DFT results

Calculations on Th₄TiGe₄MoN₁₄ in P1, no. 1 with Meep, on r2SCAN with the gap of HSE06 yield a flat-lens zone efficiency at λ = 532 nm of 67 %. Calculations on rhombohedral BiAlO₃ with Meep, on r2SCAN with the gap of HSE06 yield a flat-lens zone efficiency at λ = 532 nm of 50.3 %.